Calculated properties

When rhodium disulfide (RhS2) (space group Pa-3, #205) is calculated with DFT (PBEsol), the mean linear thermal expansion coefficient at 300 K is 3.745 10⁻⁶/K, the mean Grüneisen parameter at 300 K is 0.665, the heat capacity at constant pressure at 300 K is 69.03 J/(mol K) and the entropy at 298.15 K is 81.18 J/(mol K).
When rock-salt CsF (space group Fm-3m) (at 2 GPa) is calculated with DFT (PBE), the heat capacity at constant pressure at 300 K is 50.24 J/(mol K) and the entropy at 298.15 K is 90.58 J/(mol K). In the lab, CsF (Fm-3m) at ambient pressure shows a heat capacity of 51.1 J/(mol K) (298 K) and a standard entropy of 92.8 J/(mol K) (298 K).
We ran a learned potential, harmonic, on a structure that the potential relaxed and DFT didn't on RuBe2Zn (space group Fm-3m, #225) and found that its ratio of the lowest phonon gap's upper edge to its lower (1 if there is no gap) by a learned potential is 1.83, its zero-point energy by a learned potential is 53.6 meV per atom and its vibrational entropy at 298 K by a learned potential is 92.4 J/(mol K).
We ran a learned potential, harmonic, at constant volume, on a structure that the potential relaxed and DFT didn't on KLiAl2B2O7 (space group P312, #149) and found that its harmonic heat capacity at 298 K by a learned potential is 204 J/(mol K).
When TaPO2N2 (space group I41md, #109) is calculated with a learned potential, quasi-harmonic to first order, at constant pressure, on a structure that the potential relaxed and DFT didn't, the heat capacity at constant pressure at 300 K by a learned potential is 93.6 J/(mol K).
We ran PBEsol, harmonic on thallium perrhenate (TlReO4) (space group I41/amd, #141) and found that its ratio of the lowest phonon gap's upper edge to its lower (1 if there is no gap) by PBEsol is 3.04, its zero-point energy by PBEsol is 59.2 meV per atom, its vibrational entropy at 298 K by PBEsol is 217.8 J/(mol K) and its harmonic heat capacity at 298 K by PBEsol is 116.4 J/(mol K).
We ran a learned potential, harmonic, on a structure that the potential relaxed and DFT didn't on Hf2TiGeO8 (space group I-4) and found that its ratio of the lowest phonon gap's upper edge to its lower (1 if there is no gap) by a learned potential is 1, its zero-point energy by a learned potential is 76.2 meV per atom and its vibrational entropy at 298 K by a learned potential is 205 J/(mol K).
When zinc-blende indium nitride (InN) is calculated with PET-OMAD-S (machine-learned potential), the mean linear thermal expansion coefficient at 300 K is 4.007 10⁻⁶/K, the mean Grüneisen parameter at 300 K is 0.750, the heat capacity at constant pressure at 300 K is 39.36 J/(mol K) and the entropy at 298.15 K is 46.22 J/(mol K). Experimentally, InN (hexagonal, P63mc) has a standard entropy of 43.5 J/(mol K) (298 K). Experimentally, InN (wurtzite, P63mc) has a linear thermal expansion coefficient of 3.8 10⁻⁶/K (298 K) and a heat capacity of 41.2 J/(mol K) (300 K).
When lutetium oxyhydroxide (LuO(OH)) (space group Pca21, #29) is calculated with PBEsol, harmonic, the ratio of the lowest phonon gap's upper edge to its lower (1 if there is no gap) by PBEsol is 1.23, the zero-point energy by PBEsol is 117.5 meV per atom and the vibrational entropy at 298 K by PBEsol is 72.8 J/(mol K).
We ran a learned potential, harmonic, on a structure that the potential relaxed and DFT didn't on CsSrAs (space group P4/nmm, #129) (element: Sr) and found that its ratio of the lowest phonon gap's upper edge to its lower (1 if there is no gap) by a learned potential is 1, its zero-point energy by a learned potential is 17.0 meV per atom, its vibrational entropy at 298 K by a learned potential is 149.4 J/(mol K), its mean frequency of Sr's vibrations by a learned potential is 115 cm⁻¹ and its root-mean-square displacement of Sr along one axis at 298 K by a learned potential is 0.126 Å.
When Cu3Au-type PtCu3 is calculated with DFT (PBEsol), the lowest optical phonon at the zone centre (negative if imaginary) is 143.9 cm⁻¹, the mean linear thermal expansion coefficient at 300 K is 11.39 10⁻⁶/K, the mean Grüneisen parameter at 300 K is 2.141, the heat capacity at constant pressure at 300 K is 97.64 J/(mol K) and the entropy at 298.15 K is 134.04 J/(mol K).
When ScAlGe (space group Cmcm, #63) (element: Ge) is calculated with PBEsol, harmonic, at constant volume, the harmonic heat capacity at 298 K by PBEsol is 68.7 J/(mol K).
When Al3SbAs2 (space group I-4m2, #119) is calculated with DFT (PBEsol), the lowest optical phonon at the zone centre (negative if imaginary) is 67.30 cm⁻¹, the mean linear thermal expansion coefficient at 300 K is 4.010 10⁻⁶/K, the mean Grüneisen parameter at 300 K is 0.523, the heat capacity at constant pressure at 300 K is 134.46 J/(mol K) and the entropy at 298.15 K is 178.32 J/(mol K).
We ran PET-OMAD, anharmonic (SCPH), at 300 K (on a structure that the potential relaxed and DFT didn't) on CsRbNa2O4 (space group P-3m1, #164) (temperature: 300) and found that its volume at 300 K by SCPH in a learned potential is 17.83 Å³ per atom and its vibrational entropy at 300 K by SCPH in a learned potential is 252.0 J/(mol K).
When BeCl2 (space group P3121) is calculated with PET-OMAD-S (machine-learned potential), the entropy at 298.15 K is 81.12 J/(mol K). Experiment gives BeCl2 (orthorhombic, Ibam) a standard entropy of 82.7 J/(mol K) (298 K).
When BeB2C2 (space group Cc, #9) is calculated with a learned potential, harmonic, on a structure that the potential relaxed and DFT didn't, the ratio of the lowest phonon gap's upper edge to its lower (1 if there is no gap) by a learned potential is 1, the zero-point energy by a learned potential is 136.6 meV per atom and the vibrational entropy at 298 K by a learned potential is 32.0 J/(mol K).